Calculated properties

Compound & Symmetry & Theory & Result \\
\hline
K4Pt3Bi2 & P-62m & r²SCAN & volume of the conventional unit cell 241.1 Å³; number of formula units Z 1 \\
Li₂NbOsO₆ & No. 146 & SevenNet-0 (machine-learned potential) & volume of the conventional unit cell (hexagonal axes) 321.5 Å³; number of formula units Z 3 \\